Q: What does PET-OMat-S (machine-learned potential) give for In2GeS5 (space group P1)?
A: The volume of the conventional unit cell (Z = 1) is 237.0 Å³ and the volume per atom is 29.63 Å³.

Q: What does r²SCAN+SOC give for BiIn4Ag2SbTe4 (space group C222)?
A: The conventional cell volume (Z = 2) is 842.5 Å³.

Q: What does HSE06 give for Au3Ti (space group Pm-3m)?
A: The unit cell volume is 70.67 Å³ and the number of formula units Z is 1.

Q: What does PBEsol give for NbMg3N3 (space group Cmcm)?
A: The volume of the conventional unit cell (28 atoms) is 362.7 Å³ and the volume per atom is 12.95 Å³.

Q: What does r²SCAN+rVV10 give for InC (space group F-43m)?
A: The conventional cell volume (8 atoms) is 134.0 Å³.

Task: estimate the HISS result for Zn2Ni3Y (space group P6/mmm).
Answer: volume of the conventional unit cell (6 atoms) 87.22 Å³

Task: estimate the LDA result for Ge2Ga2Se5 (space group P-3m1).
Answer: unit cell volume (Z = 1) 186.9 Å³

Task: estimate the HSE06 result for Li2SiN2 (space group Ibam).
Answer: conventional cell volume (20 atoms) 192.2 Å³